First-principles data

the Bethe-Salpeter equation (on r2SCAN's bands) predicts that Ba₂PbO₃ (#8) has a BSE binding energy of the lowest singlet exciton of 0.596 eV, an E(first bright exciton) − E(S_1) of 0.000 meV, a first bright exciton's total oscillator strength of 1.64 per nm³, an oscillator strength f of the lowest-energy bright exciton, maximized over light polarization of 4.9 per nm³ and a singlet–triplet exchange splitting of the lowest exciton of 267.1 meV.
the Bethe-Salpeter equation (on r2SCAN's bands) gives Cs4ZrTe3Se (Pnma) (gap: HSE06) a BSE binding energy of the lowest singlet exciton of 1.155 eV, an E(first bright exciton) − E(S_1) of 223 meV, an energy difference ΔE between the first non-dark singlet state and the lowest singlet state of 5 meV, a first bright exciton's total oscillator strength of 0.06 per nm³, an oscillator strength f of the lowest-energy bright exciton, maximized over light polarization of 0.2 per nm³ and a singlet–triplet exchange splitting of the lowest exciton of 205.8 meV.